Computed values

## Ti2Co3Al [P63/mmc]
r2SCAN meta-GGA results
ΔEf: -0.31 eV atom⁻¹

## Ta5SiC4 [#187], treated as non-magnetic
DFT (PBE) results
ΔEf: -0.56 eV atom⁻¹